Computed values

Sn2SeTe, sheet
functional: HSE06
VBM depth below vacuum: 4.16 eV

Ba2HfTe2S2 (space group I4/mmm), (100) surface, ending in Ba2HfTe2S2 over Ba2HfTe2S2, from the bulk band edges
functional: r2SCAN+rVV10
VBM depth below vacuum: 4.66 eV

calciborite (calcium metaborate), (010) surface, top layer O, then Ca, from the bulk band edges
functional: HSE06
VBM depth below vacuum: 7.61 eV

monoclinic TiSnPtS<sub>6</sub> (space group Cm), 2D sheet, layer count 2
functional: optB86b-vdW
VBM depth below vacuum: 6.24 eV

Al5As3Sb2 (space group Cm), (010) surface, 4.2 Å film
functional: MS2
VBM depth below vacuum: 5.64 eV

(110)-oriented full-Heusler Ba<sub>2</sub>AuSb surface, t<sub>film</sub> = 5.7 Å
functional: HISS
VBM depth below vacuum: 3.11 eV

(100)-oriented tetragonal BaAg<sub>2</sub>O<sub>2</sub> surface (space group I4<sub>1</sub>/amd)
functional: r2SCAN
VBM depth below vacuum: 4.10 eV

(100)-oriented orthorhombic Ba<sub>2</sub>ZnS<sub>3</sub> surface (space group Pnma), top layer Ba, then S (out of ZnS), half a layer of Ba, S, Zn (out of ZnS) and S, from the bulk band edges
functional: HSE06
VBM depth below vacuum: 3.27 eV

RbCrVCl6, (11-20) film, about 9 Å thick, with I for the outermost Cl
functional: HSE06
VBM depth below vacuum: 6.25 eV

MgSnF6 (space group R-3), (11-20) surface, ending in half a plane of F over half a plane of F and F, from the bulk band edges
functional: r2SCAN
VBM depth below vacuum: 11.49 eV

Cs2Te3 (space group Immm), (100) surface, 4.4 Å film
functional: LDA
VBM depth below vacuum: 3.52 eV

(100)-oriented monoclinic Sc<sub>2</sub>GeTe<sub>4</sub> surface (space group C2/m), top layer half a layer of Ge, then Te, from the bulk band edges
functional: HSE06
VBM depth below vacuum: 4.94 eV

(11-26)-oriented rhombohedral BaCa<sub>6</sub>O(PO<sub>4</sub>)<sub>4</sub> surface (space group R-3m), top layer half a layer of O, then Ca, O, half a layer of O and O, from the bulk band edges
functional: r2SCAN
VBM depth below vacuum: 6.21 eV

(010)-oriented monoclinic AsPSe<sub>3</sub> surface (space group P2<sub>1</sub>/c)
functional: r2SCAN+rVV10
VBM depth below vacuum: 5.62 eV

(010)-oriented orthorhombic BaZnCl<sub>4</sub> surface (space group Pbcn), top layer 2 Cl, then Zn, from the bulk band edges
functional: r2SCAN+rVV10
VBM depth below vacuum: 7.89 eV

(001)-oriented orthorhombic Cu<sub>2</sub>ZrF<sub>8</sub> surface (space group I222), top layer Cu, then 2 F, from the bulk band edges
functional: r2SCAN
VBM depth below vacuum: 7.85 eV

Tl₂PtCl₅Br (1 0 0) (space group I4mm), slab thickness = 13.8 Å
functional: LDA
VBM depth below vacuum: 7.02 eV

Sr2MgTeO6 (space group C2/m), (31-1) surface, ending in O over O, from the bulk band edges
functional: HSE06
VBM depth below vacuum: 7.63 eV

(01-12)-oriented trigonal Ba<sub>3</sub>ZrSn<sub>2</sub>O<sub>9</sub> surface (space group P-3m1), top layer half a layer of O, then BaSnO, 2 O and BaZrO, from the bulk band edges
functional: HSE06
VBM depth below vacuum: 6.69 eV